According to DFT (r2SCAN), PtPd2NiGe4 in Pm has a unit cell volume (8 atoms) of 124.4 Å³ and a volume per atom of 15.55 Å³. At the r2SCAN+rVV10 level, rhombohedral NaCu4Si2 in R-3m, No. 166 shows a unit cell volume (hexagonal axes, 21 atoms) of 320.0 Å³ and a volume per atom of 15.24 Å³. At the r2SCANh level, monoclinic NaAu3Ga4S8 in P2, No. 3 shows a unit cell volume of 358.6 Å³ and a number of atoms in the cell of 16. At the DFT (r2SCAN) level, Zr3Rh3Al in Cmcm shows a unit cell volume of 504.6 Å³, a number of formula units Z of 4 and a volume per atom of 18.02 Å³. According to DFT (r2SCAN), tetragonal GdCoIrSi2 in I-4m2, No. 119 has a unit cell volume (Z = 2) of 156.8 Å³. According to DFT (PBEsol), orthorhombic Ti5Al in Cmmm, No. 65 has a unit cell volume of 196.1 Å³ and a number of atoms in the cell of 12. At the MACE-MPA-0+D3(BJ) (machine-learned potential) level, tetragonal MgGeO3 in P4mm, No. 99 shows a unit cell volume (5 atoms) of 56.23 Å³. At the Hartree-Fock level, tetragonal Ba2UCuO6 in I4/m, No. 87 shows a unit cell volume of 309.9 Å³ and a number of formula units Z of 2. According to DFT (PBEsol), rhombohedral BiScO3 in R-3c, No. 167 has a unit cell volume (hexagonal axes, 30 atoms) of 387.7 Å³. At the r2SCAN+SOC level, monoclinic Ag2ZnSiS2Se2 in C2, No. 5 shows a unit cell volume (16 atoms) of 356.8 Å³. According to optB88-vdW, PdAuZn in I4mm has a unit cell volume of 94.07 Å³, a number of formula units Z of 2 and a volume per atom of 15.68 Å³. According to r2SCAN+rVV10, monoclinic Bi3SbSe2Te4 in Pm, No. 6 has a unit cell volume (10 atoms) of 326.5 Å³. According to PET-MAD-S 1.6 (machine-learned potential), monoclinic SrGeN2 in P21/c, No. 14 has a unit cell volume of 243.5 Å³ and a number of formula units Z of 4. According to DFT (PBEsol), cubic Mg2Y6N in Fm-3m, No. 225 has a unit cell volume (Z = 4) of 927.6 Å³ and a volume per atom of 25.77 Å³. According to rev-vdW-DF2, Nb9TeSe5 in Fmm2 has a unit cell volume (60 atoms) of 1198 Å³. According to r2SCAN+rVV10, rhombohedral In3Ga2As4Sb in R3m, No. 160 has a unit cell volume (hexagonal axes) of 813.2 Å³, a number of formula units Z of 3 and a volume per atom of 27.11 Å³. At the SevenNet-l3i5 (machine-learned potential) level, hexagonal ordered Ta0.5Nb0.5Co3 in P-6m2, No. 187 shows a unit cell volume of 96.48 Å³ and a number of atoms in the cell of 8. According to r2SCAN+rVV10, Cs2LiYBi2 in P-4m2 has a unit cell volume of 238.3 Å³ and a number of formula units Z of 1. According to SevenNet-l3i5 (machine-learned potential), wolframite-type GaTaO4 has a unit cell volume of 131.9 Å³ and a number of atoms in the cell of 12. At the DFT (PBEsol) level, rhombohedral KBiHf2O6 in R3, No. 146 shows a unit cell volume (hexagonal axes, 30 atoms) of 417.1 Å³ and a volume per atom of 13.90 Å³. At the r2SCAN+D3(BJ) level, 3R-Ta2CS2 shows a unit cell volume (hexagonal axes) of 237.2 Å³ and a number of formula units Z of 3. At the PET-MAD-S 1.6 (machine-learned potential) level, Au5Ga2SnPb in Cm shows a unit cell volume (18 atoms) of 376.2 Å³ and a volume per atom of 20.90 Å³. At the DFT (r2SCAN) level, Hf3Ti3BeGe2 in P-62m shows a unit cell volume (Z = 1) of 154.9 Å³. At the SG4 level, tetragonal Ti4NbGa3 in I4/mmm, No. 139 shows a unit cell volume of 249.8 Å³ and a number of formula units Z of 2.